YRbS₄ in P4/nbm, no. 125 (at 600 kelvin) was studied in DFT (r2SCAN), where its median speed (heat carriers along the worst direction) equals 1.9 km/s and its median lifetime (heat carriers along the worst direction) equals 5.6 ps.
Zn2MnPd2O8 in C2/m (at 600 K) was studied in DFT (r2SCAN), where its median speed (heat carriers along the best direction) equals 3.0 km/s and its median lifetime (heat carriers along the best direction) equals 7.1 ps.
BaAs2O6 in P63/mcm (at 300 K) was studied in DFT (r2SCAN), where its median speed (heat carriers along the best direction) equals 2.5 km/s and its median lifetime (heat carriers along the best direction) equals 12 ps.
BaSn3O4 in P-62c (at 600 K) was studied in DFT (r2SCAN), where its median speed (heat carriers along the worst direction) equals 1.3 km/s and its median lifetime (heat carriers along the worst direction) equals 16 ps.
BaBAsO₅ in P3₁21, no. 152 (at 300 kelvin) was studied in DFT (r2SCAN), where its median speed (heat carriers along the worst direction) equals 2.1 km/s.
InRhF6 in C2/m (at 300 K) was studied in r2SCAN+rVV10, where its median speed (heat carriers along the worst direction) equals 1.8 km/s and its median lifetime (heat carriers along the worst direction) equals 5.1 ps.
AuSiAs in C2, no. 5 (at 600 kelvin) was studied in DFT (r2SCAN), where its median speed (heat carriers along the best direction) equals 1.7 km/s and its median lifetime (heat carriers along the best direction) equals 32 ps.
CaAu2(SO4)4 in C2/m (at 300 K) was studied in DFT (r2SCAN), where its median speed (heat carriers along the best direction) equals 2.1 km/s and its median lifetime (heat carriers along the best direction) equals 4.9 ps.
Within r2SCAN+rVV10, SnBSe₃ in P1, no. 1 (at 300 kelvin) is found to have a median speed (heat carriers along the best direction) of 1.5 km/s and a median lifetime (heat carriers along the best direction) of 19 ps.
RbAu(SO4)2 in P-1 (at 300 K) was studied in DFT (r2SCAN), where its median speed (heat carriers along the best direction) equals 1.4 km/s.
Within DFT (r2SCAN), Sr₂BN₂Cl in Pnma, no. 62 (at 300 kelvin) is found to have a median speed (heat carriers along the worst direction) of 1.5 km/s and a median lifetime (heat carriers along the worst direction) of 8.8 ps.
Cu2OCl2 in Fddd (at 300 K) was studied in DFT (r2SCAN), where its median speed (heat carriers along the best direction) equals 2.0 km/s and its median lifetime (heat carriers along the best direction) equals 6.8 ps.